Calculated properties

CuHg₂AlSeS₃ (Cm) was studied in PET-OMAD-S (machine-learned potential), where its transverse speed of sound in a polycrystal equals 1.832 km/s and its elastic Debye temperature equals 218.5 K. Within DFT (r2SCAN), NbRuGa (P6₃/mmc) is found to have a states at the Fermi level per eV per atom of its element (Nb 4d) of 0.59, a states at the Fermi level per eV per atom of its element (Ru 4d) of 0.78, a states at the Fermi level per eV per atom of its element (Ga 4s) of 0.008 and a states at the Fermi level per eV per atom of its element (Ga 4p) of 0.14. RbDyW2O8 (P-3m1) was studied in DFT (r2SCAN), where its energy of formation equals -2.73 eV per atom. Within r2SCAN+rVV10 with HSE06 band edges, Im-3m Cr(100) on I4/mmm Sr4P2O(001) (remark: this method failed a lab check: a barrier's change between two metals on one substrate) is found to have an electron barrier of -0.07 eV and a hole barrier of 1.98 eV. N-type conduction in IrGa₂ (Cmcm) was studied in r2SCAN with spin–orbit coupling (remark: The undoped crystal's own electrons and holes change the coefficient by 10 μV/K or more up to 10²¹ per cm³ at 300 K, up to 10²¹ at 600 K and up to 10²¹ at 900 K, and the second set's often at heavier doping and lower temperature too. Those values, of which some even have their sign reversed, hang on the overlap, and on giving electrons and holes the same relaxation time. HSE06 gives these bands no gap), where its Seebeck coefficient at 900 K (doping 1e+18 per cm³) equals 4 μV/K, its Seebeck coefficient at 900 K (doping 1e+19 per cm³) equals 4 μV/K, its Seebeck coefficient at 900 K (doping 1e+20 per cm³) equals 4 μV/K and its Seebeck coefficient at 900 K (doping 1e+21 per cm³) equals 8 μV/K. Within DFT (r2SCAN), YGaSi (Imma) (remark: without LO-TO splitting) is found to have a top optical phonon of 429 cm⁻¹. Within DFT (r2SCAN), samarium oxymolybdate (C2/c) is found to have a mean electron mass of 9.50 electron masses. N-type conduction in La₂Pd₂O₅ (P4₂/m) was studied in HSE06 with spin–orbit coupling, where its Seebeck coefficient at 900 K (doping 1e+18 per cm³) equals -737 μV/K, its Seebeck coefficient at 900 K (doping 1e+19 per cm³) equals -539 μV/K, its Seebeck coefficient at 900 K (doping 1e+20 per cm³) equals -343 μV/K and its Seebeck coefficient at 900 K (doping 1e+21 per cm³) equals -158 μV/K.